{"formula": "tetragonal CdGa₂SnAs₄", "sg": "I-42m, No. 121", "xc": "DFT-LDA", "volume of the unit cell [Å³]": 393.5, "number of formula units Z": 2}
{"formula": "tetragonal Ti₂N₂S", "sg": "I4/mmm, No. 139", "xc": "WC", "unit-cell volume (10 atoms) [Å³]": 165.4}
{"formula": "orthorhombic GaAl₃P₂As₂", "sg": "Amm2, No. 38", "xc": "GGA-PBEsol", "unit-cell volume [Å³]": 344.8, "number of formula units Z": 2}
{"formula": "tetragonal KGaPo₂", "sg": "I4/mcm, No. 140", "xc": "r²SCAN", "unit cell volume (Z = 4) [Å³]": 561.0}